Computed values

Li4Ni3Pd3Nb2O16 in P1 by r²SCAN+U => magnetic moment per formula unit 0.00 μB
TaMo in Pm-3m, No. 221 by DFT-r2SCAN => total magnetic moment 0.00 μB/formula unit
Cu3Ti2TaO8 in P2/m by DFT-r2SCAN => magnetic moment per formula unit 0.00 μB
La4IrSb in P21/m by DFT-r2SCAN => magnetic moment 0.00 μB/formula unit
Lu3AlC3 in Pnma, No. 62 by r²SCANh => net moment 0.00 μB/formula unit
Nb2WVS8 in Pmm2, No. 25 by r²SCAN-L (remark: doubtful; another spin order may be lower) => net moment per formula unit 2.26 μB
C14 ZrMn2 in P63/mmc by DFT-PBE => total magnetic moment 1.3 μB/formula unit
Co2MnAl in P4/mmm, No. 123 by LDA (VWN) (remark: other calculations of this phase find no net moment) => magnetic moment per formula unit 4.05 μB
Ba2CoNiSe4 in P4mm, No. 99 by DFT-PBE (remark: another spin order may be lower) => total magnetic moment 0.58 μB per formula unit
LiCuZnGeS4 in I-4 by DFT-HSE06 => net moment per formula unit 0.00 μB
Be3SiAs2Se2 in P-4m2, No. 115 by DFT-r2SCAN => total magnetic moment 0.00 μB/formula unit
HgGa2O4 in Fd-3m, No. 227 by DFT-r2SCAN => net moment 0.00 μB/formula unit
SrMnSn in P4/nmm, No. 129 by DFT-r2SCAN => total spin moment 0.00 μB per formula unit
S2O3Br3 in C2, No. 5 by r²SCAN+D4 => total magnetization 0.00 μB per formula unit
WReSe4 in P-6m2, No. 187 by DFT (LDA) => magnetic moment 0.00 μB per formula unit
Zr3Al in Pm-3m by vdW-DF2 => total magnetization 0.00 μB per formula unit
CsLaZnTe3 in Cmcm, No. 63 by r²SCAN+rVV10 => magnetic moment 0.00 μB/formula unit
Lu2IrCrO8 in Cmmm by DFT-PBEsol (remark: another spin order may be lower) => total magnetization 2.78 μB per formula unit
Mn3TiO8 in Pm, No. 6 by r²SCAN+U => net moment per formula unit 0.00 μB
Th4Co3Sb8 in P-4m2, No. 115 by r²SCAN+rVV10 (remark: the magnetic order is undecided) => total spin moment 3.23 μB per formula unit
Mg2Ge3O8 in R-3m, No. 166 by DFT-r2SCAN => total magnetic moment 0.00 μB per formula unit
Magnéli phase V6O11 by r²SCAN+U+rVV10 => total magnetic moment per formula unit 8.00 Bohr magnetons
elpasolite K2NaCuF6 by DFT-r2SCAN => total magnetic moment 0.00 μB/formula unit
Na2HgS2 in Cmce, No. 64 by DFT-r2SCAN => total spin moment 0.00 μB/formula unit
Tl3InCl4 in Pmm2 by r²SCAN+rVV10 => magnetic moment 0.00 μB/formula unit
NiHf31O64 in Cm, No. 8 by DFT-r2SCAN => magnetic moment 0.00 μB/formula unit
RhNi3 in I4/mmm by DFT-HSE06 (remark: doubtful: the cells may be in different spin or electronic states, so their differences needn't come from the stated change) => total magnetization 3.86 μB per formula unit
LiSr3PaN4 in Pnna, No. 52 by DFT-r2SCAN => net magnetic moment 0.00 μB per formula unit
Pb3O2(CO3) in Pnma, No. 62 by r²SCAN+rVV10 => net magnetic moment 0.00 μB/formula unit
La2NiGaO6 in C2/m by r²SCAN+U => total magnetization 1.0 μB per formula unit
Fe3Pt2Ni3 in Pmmm, No. 47 by DFT-PBEsol => magnetic moment per formula unit 11.07 μB
Ag3CuCo2Sn2 in Amm2 by DFT-PBEsol (remark: another spin order may be lower) => magnetic moment 2.36 μB per formula unit